DFT results

Be2SeS (P-4m2, no. 115) was studied in HSE, where its κph at 300 K along the most thermally conductive direction, from the BTE at the HSE06 level equals 92.94 W/(m·K).
Within HSE, CaAl2Si2As2 (R-3m, no. 166) (temperature: 300) is found to have a κph at 300 K along the most thermally conductive direction, from the BTE at the HSE06 level of 20.39 W/(m·K), an average lattice thermal conductivity without isotope scattering at 300 K from the Boltzmann transport equation using HSE06 of 18.08 W/(m·K), a relative contribution of four-phonon processes to the scattering of heat-carrying modes at 300 K, from the Boltzmann transport equation with HSE06 of 8.3 %, a Λ50 at 300 K (phonon BTE, HSE06) of 48.1 nm, a 300 K lattice thermal conductivity (LTC) along a from the Peierls–Boltzmann equation using HSE06 of 20.39 W/(m·K) and a κph,b (300 K, HSE06 BTE) of 20.39 W/(m·K).